We ran r2SCAN+U+rVV10 on Fe2UI8 (space group C2/m) and found that its unsigned on-site spin magnetic moment (Fe, w/ SOC) is 3.54 μB and its unsigned on-site spin magnetic moment (U, w/ SOC) is 2.01 μB.
When Cs3Ca2MgCl9 (space group P-3m1) is calculated with r2SCAN+rVV10 shifted to the HSE06 gap, the direct optical absorption onset E_onset at 1 μm⁻¹ is 7.15 eV, the calculated energy difference ΔE (absorption onset minus band gap) is 0.27 eV, the direct optical absorption onset E_onset at 10 μm⁻¹ is 7.35 eV, the linear absorption coefficient (direct transitions, 589 nm) is 0.00 per μm and the limiting efficiency of a 0.5-micrometre-thick solar cell based on the direct absorption spectrum is 0.0 %.
When Zr replacing Ti (Zr_Ti) in TiV5 (space group C2/m) (1 in 4) is calculated with r2SCAN+D3(BJ)-ATM, the N(E) within ~0.4 eV of EF is 1.486 states/eV per atom.
We ran r2SCAN meta-GGA on Sc6Ge2P3Se (space group C2/m) and found that its Sc 3d projected DOS at the Fermi level (states/eV per Sc atom) is 0.28, its Ge 4s projected DOS at the Fermi level (states/eV per Ge atom) is 0.003, its Ge 4p projected DOS at the Fermi level (states/eV per Ge atom) is 0.53, its P 3p projected DOS at the Fermi level (states/eV per P atom) is 0.086 and its Se 4p projected DOS at the Fermi level (states/eV per Se atom) is 0.064.
We ran HSE06 hybrid DFT on F on O's site next to Sr on Zr's site in monoclinic ZrO2 (space group P21/c) (remark: the host may rearrange around F_O–Sr_Zr(+1)) and found that its total magnetic moment in charge state +1 is 0 μB.
When WMoSi4 (space group P4/mmm) is calculated with r2SCAN meta-GGA, the modulus of rigidity is 202 GPa and the E is 468 GPa.
When electrons in AgCu2PSe4 (space group I-42m) is calculated with r2SCAN with spin–orbit coupling (remark: The undoped crystal's own electrons and holes change the coefficient by 10 μV/K or more up to 10¹⁹ per cm³ at 900 K, and the second set's often at heavier doping and lower temperature too. Those values hang on the gap, and on giving electrons and holes the same relaxation time. r2SCAN usually makes a gap too narrow. HSE06 gives these bands a gap of 1.22 eV), the peak relaxation-time-normalized power factor at 300 K is 4.4 ×10¹⁰ W/(m K² s), the peak relaxation-time-normalized power factor at 600 K is 16 ×10¹⁰ W/(m K² s) and the peak relaxation-time-normalized power factor at 900 K is 28 ×10¹⁰ W/(m K² s).
We ran r2SCAN+rVV10 on a-Sb19Te47Se34 (remark: a learned potential made the glass) and found that its volumetric mass density is 5.484 g/cc, its E is 20.386 GPa, its average atomic coordination is 2.400, its mean bond length ⟨d⟩ is 2.726 Å and its formation energy relative to the pure elements is -0.015 eV per atom.